Calculated properties

Task: estimate the r²SCAN result for Mn2CoSi in Pmmm.
Answer: ρ × λ (worst axis) 23.6 ×10⁻¹⁶ Ω m² and degree of transport spin polarisation 29 %

Q: What does r²SCAN give for AgAsSeS in Pm?
A: The single-crystal elastic constant C46 is 2.5 GPa.

Q: What does PET-OMat-S (machine-learned potential) give for MnHgS₂ in Pmc2₁ (remark: not the ground state)?
A: The mean atomic volume is 24.3 Å³/atom.

Task: estimate the r²SCAN result for ordered Mg₀.₂₅Hg₀.₂₅Zn₀.₅Te (112̄0) in P3m1 (slab thickness = 11.0 Å).
Answer: surface ionization energy 5.39 eV

Q: What does r²SCAN give for a 2D sheet of ordered Hf₀.₂₅Zr₀.₂₅Ti₀.₅S₂?
A: The EA is 5.68 eV.

Q: What does r2SCAN with HSE06 band edges give for F on O's site in SrBi6O4(PO4)4 in P-1 (site 2i at 0.32 0.91 0.9) (remark: further charges may be stable)?
A: The ZPL (h⁺ capture at q = -1) is 3.75 eV, the structural relaxation energy after a defect of charge -1 captures a hole is 1.07 eV, the mean phonon energy of the q → q + 1 hole-capture transition with q = -1 is 46 meV, the lower-bound estimate of the Huang–Rhys parameter S for hole trapping in charge state -1 is 23.0, the ΔEb (classical, nonradiative hole capture, q = -1) is 1.69 eV and the luminescence band maximum for radiative capture of a hole by the defect with charge -1 is 2.69 eV.

Task: estimate the r2SCAN+SOC result for a Biᵢ× center in Zr₆BiSb in Pm3̄ (32-atom cell, chemical potentials of the pure elements) (remark: doubtful: it includes the strain energy of another functional's geometry).
Answer: formation energy 2.80 eV

Q: What does GGA-PBEsol give for ordered Rb₀.₅K₀.₅Sr₀.₂₅Ca₀.₇₅Sb in Fmm2?
A: The transverse elastic wave velocity in the polycrystal is 1.629 km s⁻¹ and the Debye temperature derived from elastic moduli is 158.3 K.